Tm2CdS4 [Fd-3m] (at 600 K) was studied in r2SCAN meta-GGA, where its upper cut-off frequency enclosing 50% of the integrated spectral thermal conductivity κ(ω) equals 27 cm-1 and its upper cut-off frequency enclosing 90% of the integrated spectral thermal conductivity κ(ω) equals 90 cm-1.